First-principles data

* LiOH (anhydrous lithium hydroxide) in Pmc2$_{1}$, No. 26: r2SCAN+rVV10 unit cell volume 90.48 Å³, number of atoms in the cell 12, volume per atom 7.540 Å³
* intermetallic V$_{4}$Ni in C2/m, No. 12: r²SCAN unit cell volume 125.6 Å³, number of formula units Z 2, volume per atom 12.56 Å³
* Ba2Ag2TeSe2 in C2/m: r2SCAN+rVV10 unit cell volume 443.8 Å³, number of formula units Z 2
* scandium carbide (Sc$_{5}$C) in R$\bar{3}$m, No. 166: r²SCAN unit cell volume (hexagonal axes) 390.4 Å³, number of atoms in the cell 18
* Na$_{4}$O(SO$_{4}$) in P2$_{1}$, No. 4: r2SCAN+rVV10 unit cell volume (20 atoms) 279.2 Å³
* 1T-palladium disulfide: r2SCAN+rVV10 unit cell volume (Z = 1) 52.66 Å³
* intermetallic TiVW in I4mm, No. 107: r²SCAN unit cell volume 91.71 Å³, number of formula units Z 2
* NaTa$_{3}$Ir$_{3}$CuSnGeSb$_{2}$ in R3m, No. 160: r²SCAN unit cell volume (hexagonal axes, 36 atoms) 701.3 Å³
* magnesium cadmium zinc selenide (MgCdZnSe$_{3}$) in Imm2, No. 44: optPBE-vdW unit cell volume 323.5 Å³, number of atoms in the cell 12
* PbTiO$_{3}$ (lead titanium oxide) in Amm2, No. 38: GGA-PBE unit cell volume (10 atoms) 130.6 Å³
* scandium indium aluminum nitride (Sc$_{2}$InAlN$_{4}$) in Pm, No. 6: SOGGA unit cell volume 106.0 Å³, number of formula units Z 1
* CoNb2O6 in Pbcn: HSE06+D3 (remark: D3 may have made this false) unit cell volume (Z = 4) 400.0 Å³
* BaSrZnWO$_{6}$ in F$\bar{4}$3m, No. 216: r²SCAN unit cell volume 519.6 Å³, number of atoms in the cell 40
* chalcopyrite CuBS$_{2}$: r2SCAN+D4 unit cell volume 222.5 Å³, number of formula units Z 4
* iridarsenite (iridium diarsenide): r2SCAN+D3 unit cell volume 208.8 Å³, number of formula units Z 4
* Ti$_{3}$N$_{2}$O$_{3}$ in Cmcm, No. 63: PET-OMAD-S (machine-learned potential) unit cell volume 360.4 Å³, number of atoms in the cell 32, volume per atom 11.26 Å³